Compound, Space group, Case, Theory, Remark, Result, experimental value
Ti2GaSn, I-4m2, -, r2SCAN meta-GGA, without LO-TO splitting, highest phonon wavenumber at q = 0 (without LO–TO splitting) 297 cm-1, -
Cu3GeS4, Pmn21, -, r2SCAN meta-GGA, -, nearest-neighbour bond length d(Ge–S) 2.25 Å; nearest-neighbour bond length d(Cu–S) 2.26 Å, -
Mg3ZnTe4, I-42m, (001) surface, r2SCAN meta-GGA, -, surface energy σ 0.53 J m-2, -
Y4CuAg, P4/mmm, -, r2SCAN meta-GGA, -, electric field gradient Vzz at Cu -0.26 ×10²¹ V/m²; copper electric field gradient (EFG) asymmetry parameter 0.00; magnitude of the Cu quadrupole coupling constant 1.36 MHz; highest-frequency Cu NQR line 0.679 MHz; electric field gradient Vzz at Ag -1.68 ×10²¹ V/m²; silver electric field gradient (EFG) asymmetry parameter 0.00, -
InAl3Se4, P63mc, -, PET-MAD-S 1.6+D3(BJ) (machine-learned potential), without LO-TO splitting, highest phonon wavenumber at q = 0 (without LO–TO splitting) 440 cm-1, -
SrSiAs2, I-42d, -, r2SCAN+rVV10, -, mean Bader basin volume V_Bader of Sr 20.4 Å3; mean Bader basin volume V_Bader of Si 13.0 Å3; mean Bader basin volume V_Bader of As 33.4 Å3, -
Ta4Ni, I4/m, -, r2SCAN+rVV10, -, volume 16.5 Å³/atom, -
Ca3SeF3, R-3, -, r2SCAN meta-GGA, -, Fröhlich coupling constant α for electrons 3.57; conduction-band polaron binding energy 153 meV; polaron mass for electrons 4.9 m₀; Fröhlich electron-phonon coupling parameter for holes 5.99; mean energy of the longitudinal polar phonons 40 meV, -
SrZrSi2O7, P21/c, -, r2SCAN meta-GGA, -, specific heat at constant volume at 298 K 0.540 kJ/(kg K), -
C15b CaMgNi4(110) surface, -, terminated by a half-occupied layer of Ni over CaMgNi2, r2SCAN meta-GGA, -, WF 3.55 eV, -
TaV2C2, R-3m, -, r2SCAN meta-GGA, -, "bare Drude plasma energy 4.81 eV; minimum principal-axis bare plasma energy ħω_p,min 4.74 eV; lowest plasmon frequency 10.38 eV; total solar absorptance of an opaque surface 42 %; daylight transmittance of a 10 nm film 21 %; hyperbolic spectral bandwidth Δ(ħω) 0.00 eV", -
LaRu2GeAs, I4mm, -, HISS, without LO-TO splitting, highest phonon wavenumber at q = 0 (without LO–TO splitting) 294 cm-1, -
PtGa2 on GaP(001), -, -, r2SCAN meta-GGA, -, interface energy per unit area 0.98 J m-2, -
amorphous Si9As43Te48 (at.%), -, -, a learned potential, -, mass density ρm 5.012 g/cm3; atomic density (N) 31.442 atoms/nm³; average coordination number Z 2.692, -
Ni2AuSn4, R-3m, -, r2SCAN meta-GGA, -, 1D u_rms(Ni) at 0 K 0.044 Å; 1D u_rms(Au) at 0 K 0.035 Å; 1D u_rms(Sn) at 0 K 0.037 Å, -
MnScIrO6, P-31c, -, r2SCAN+U, -, Fermi-level density of states g(EF) in the presence of SOC 0.23 per eV per atom, -
LuPtSn(110) surface, F-43m, -, DFT-LDA, -, WF 4.08 eV, -
FeCd11As24(001) surface, C222, -, r2SCAN+rVV10, -, WF 4.78 eV, -
Pb2TeI2, R-3m, -, a fit to the RPA's screening (on r2SCAN's bands), -, screening wave vector 1.11 Å⁻¹, -
K2BaNp2S7, I4/mmm, -, r2SCAN+rVV10, -, electric field gradient Vzz at K -0.61 ×10²¹ V/m²; potassium electric field gradient (EFG) asymmetry parameter 0.08; magnitude of the K quadrupole coupling constant 0.896 MHz; highest-frequency K NQR line 0.449 MHz; electric field gradient Vzz at Ba -1.31 ×10²¹ V/m²; barium electric field gradient (EFG) asymmetry parameter 0.30, -
Y2MgNi2, P4/mbm, -, r2SCAN meta-GGA, -, mean E_vac for a set of vacancies 1.30 eV, -
amorphous (HfO2)0.579(Al2O3)0.164(La2O3)0.094(ZrO2)0.164, -, -, r2SCAN+rVV10, a learned potential made the glass, minimum thermal conductivity κ_min at room temperature from the Cahill model 0.98 W m⁻¹ K⁻¹; Cahill minimum lattice thermal conductivity κ_min at high temperature 1.1 W m⁻¹ K⁻¹; longitudinal acoustic (LA) sound velocity vLA 5.23 km s⁻¹; shear wave speed 2.76 km s⁻¹, -
Rb2BaCd2SeS3, Cm, -, r2SCAN meta-GGA, -, volume 32.2 Å³/atom, -
tellurium dioxide, Pmc21, -, r2SCAN+rVV10, -, E_above_hull 41 meV/atom; E_coh 3.81 eV per atom; D_calc 5.87 g/cm3; ΔEf with SOC -1.062 eV per atom, "TeO2 (P41212): cohesive energy = 3.57 eV per atom (heats of formation), formation enthalpy = -77.58 kcal/mol (291 K); TeO2 (tetragonal 422, P41212): density = 5990 kg/m³"
InAs0.5P0.3125Sb0.1875/In0.1875Ga0.8125P0.25Sb0.75 on InAs(001), -, -, HSE06 + spin-orbit coupling, -, barrier height for holes going from InAs0.5P0.3125Sb0.1875 to In0.1875Ga0.8125P0.25Sb0.75 -0.370 eV; calculated band gap of InAs0.5P0.3125Sb0.1875 0.352 eV, -
LaYNiPt, Amm2, -, r2SCAN meta-GGA, -, electric field gradient Vzz at La 3.67 ×10²¹ V/m²; lanthanum electric field gradient (EFG) asymmetry parameter 0.90; magnitude of the La quadrupole coupling constant 18.3 MHz; highest-frequency La NQR line 3.58 MHz; electric field gradient Vzz at Y 4.14 ×10²¹ V/m²; yttrium electric field gradient (EFG) asymmetry parameter 0.43, -
Th2U2N7, Fd-3m, -, r2SCAN meta-GGA, -, net magnetization 0.00 μB/atom, -
Ba4ZnO, Cmcm, -, r2SCAN meta-GGA, -, electric field gradient Vzz at Zn 4.95 ×10²¹ V/m²; zinc electric field gradient (EFG) asymmetry parameter 0.94; magnitude of the Zn quadrupole coupling constant 14.6 MHz; highest-frequency Zn NQR line 3.90 MHz; electric field gradient Vzz at O 0.39 ×10²¹ V/m²; oxygen electric field gradient (EFG) asymmetry parameter 0.71, -
Ga3AlN4, P3m1, +0.8% uniaxial strain along [0001], GFN1-xTB (tight binding), -, strain energy per atom 0.454 meV/atom; uniaxial normal stress (compression negative) 1.390 GPa, -
L12 Pd3Sn, -, -, r2SCAN meta-GGA, -, electric field gradient Vzz at Sn 0.00 ×10²¹ V/m², -
Rb2PtS2, Immm, -, r2SCAN+rVV10 shifted to the HSE06 gap, -, calculated excess of the optical onset over the energy gap 0.69 eV; direct absorption edge (α = 10 μm⁻¹) 3.48 eV; α at 589 nm (direct transitions only) 0.00 per μm; limiting efficiency of a 0.5-micrometre-thick solar cell based on the direct absorption spectrum 2.5 %, -
C3H9IGe, P21/m, using the C3H9ISn cell parameters, HSE06+BSE, -, binding energy of the lowest Q = 0 exciton 1.789 eV; refractive index at 589 nm including excitonic effects 1.824, -